Q: What does r2SCAN give for CuMgSe2O6 (C2/m) (at 600 kelvin)?
A: The 50% quantile of the κL-weighted phonon frequency distribution for a 100 nm grain size is 75 cm-1 and the 90% quantile of the κL-weighted phonon frequency distribution for a 100 nm grain size is 267 cm-1.